First-principles data

Task: estimate the BEEF-vdW result for TaWZrS₆ [Cm, monoclinic] (remark: doubtful: it includes the strain energy of another functional's geometry).
Answer: formation enthalpy -1.06 eV/atom

Task: estimate the r²SCAN result for Sc2Mn3Ir [P63/mmc].
Answer: formation enthalpy -0.45 eV/atom

Q: What does r²SCAN give for SrCaLaCu₂ZnSi₃ [C2/m, monoclinic]?
A: The formation enthalpy is -0.54 eV/atom.

Task: estimate the PBEsol result for LiNbFe2P2 [Pmma].
Answer: formation enthalpy -0.77 eV/atom

Task: estimate the r2SCAN+rVV10 result for Cs₃NaU₃Se₈ [R3̄m, rhombohedral].
Answer: formation enthalpy -1.56 eV/atom

Q: What does r²SCAN give for Li₄Pd [C2/m, monoclinic]?
A: The formation enthalpy is -0.21 eV/atom.

Task: estimate the r²SCAN result for La₃Cu₂Al₃ [Cmcm, orthorhombic].
Answer: formation enthalpy -0.36 eV/atom

Q: What does r²SCAN give for Ca₁₃Pb₂Ti₁₅Tc₂O₄₈ [P1, triclinic]?
A: The formation enthalpy is -3.17 eV/atom.